Simulation summary

r2SCAN with HSE06 band edges run on Ag2CdZn3Ga2S8 (P1), Cd vacancy (remark: further charges may be stable) finished: spectral width of the emission at T = 300 K (e⁻ capture, initial q = -1) = 0.29 eV
r2SCAN with HSE06 band edges run on KZn2(BO3)Cl2 (R32), Al-for-Zn substitution (remark: further charges may be stable) finished: FWHM at 300 K of the luminescence from hole capture by a centre of charge 0 = 0.82 eV